Computed values

Compound; Symmetry; Functional; Remark; Result
Nb2CrFe; P4/mmm; DFT-PBE; -; total spin moment 0.50 μB/formula unit
orthorhombic Pd2RbI4; No. 47; r²SCAN+rVV10; -; total spin moment per formula unit 0.00 μB
hexagonal SnBrCl; No. 186; optB86b-vdW; -; total magnetic moment per formula unit 0.00 μB
zinc-blende CuCl; -; r²SCAN+rVV10; -; total magnetic moment 0.00 μB per formula unit
cubic Cs3OI; No. 221; DFT (r2SCAN); -; magnetic moment 0.00 μB/formula unit
triclinic CrTiSr2O6; No. 1; DFT (r2SCAN); another spin order may be lower; magnetic moment 2.0 μB per formula unit
orthorhombic RuNbP; No. 62; DFT (r2SCAN); -; magnetic moment 0.00 μB/formula unit
Heusler Rh2MnGe; -; DFT-PBEsol; -; magnetic moment 4.66 μB per formula unit